First-principles data

crystal  case  theory  remark  E_form for charge state -1 [eV]
glassy SrTiO3  chlorine incorporated on the oxygen site (Cl_O), mean of the individual site values, EF at the valence band top, Δμ = 0 relative to the Cl2 and O2 molecules  HSE06  this method failed its lab check; a learned potential made the glass; the carrier often lies away from the defect  6.62